We ran optB88-vdW on monoclinic Ti2WAl2 (space group No. 12) (ε_biax = -2.4% in the (001) plane) and found that its density of states within about 0.2 eV of the Fermi level is 0.646 states/eV per atom.
We ran hybrid DFT (HSE06) on Hf2InN (space group R-3m) and found that its density of states within about 0.2 eV of the Fermi level is 0.315 states/eV per atom and its mean Fermi velocity is 5.375 10⁵ m/s.
When BaCo2Si (space group Pmmn) is calculated with DFT (LDA), the density of states within about 0.2 eV of the Fermi level is 1.217 states/eV per atom, the spin polarisation near the Fermi level is -47.45 % and the largest spin moment on one atom is 0.989 μB.
When tetragonal TiCo2Pt (space group No. 123) is calculated with mBEEF (remark: doubtful), the density of states within about 0.2 eV of the Fermi level is 0.373 states/eV per atom, the mean Fermi velocity is 3.878 10⁵ m/s, the spin polarisation near the Fermi level is -85.82 % and the largest spin moment on one atom is 1.433 μB.
We ran LAK on tetragonal Fe4CoNi3 (space group No. 99) (ε_biax = +1% in the (100) plane) and found that its density of states within about 0.2 eV of the Fermi level is 0.682 states/eV per atom, its spin polarisation near the Fermi level is -65.68 % and its largest spin moment on one atom is 2.903 μB.
We ran DFT-PBEsol on monoclinic ordered Nb2In0.5Ga0.5 (space group No. 12) and found that its density of states within about 0.2 eV of the Fermi level is 0.960 states/eV per atom, its shear modulus (Hill average) is 59.93 GPa, its Young's modulus (Hill average) is 160.0 GPa, its Poisson's ratio (Hill average) is 0.335, its longitudinal speed of sound in a polycrystal is 5.279 km/s and its transverse speed of sound in a polycrystal is 2.629 km/s.
When monoclinic FeCo4Si (space group No. 12) (with the lattice vectors of FeCo4Ga) is calculated with DFT (r2SCAN), the density of states within about 0.2 eV of the Fermi level is 0.726 states/eV per atom, the spin polarisation near the Fermi level is -53.92 % and the largest spin moment on one atom is 2.933 μB.
When tetragonal ScAl2Si (space group No. 119) is calculated with HISS, the density of states within about 0.2 eV of the Fermi level is 0.266 states/eV per atom and the mean Fermi velocity is 8.064 10⁵ m/s.
We ran hybrid DFT (HSE06) on trigonal Hf2MoSe3Te3 (space group No. 156) and found that its density of states within about 0.2 eV of the Fermi level is 0.162 states/eV per atom.
When orthorhombic ordered YIn1.5Al1.5 (space group No. 47) is calculated with LDA (VWN), the density of states within about 0.2 eV of the Fermi level is 0.445 states/eV per atom.
When tetragonal Nb8Pb (space group No. 139) is calculated with DFT (LDA), the density of states within about 0.2 eV of the Fermi level is 1.158 states/eV per atom.
We ran DFT (r2SCAN) on trigonal Ti3S4Te2 (space group No. 156) and found that its density of states within about 0.2 eV of the Fermi level is 0.355 states/eV per atom.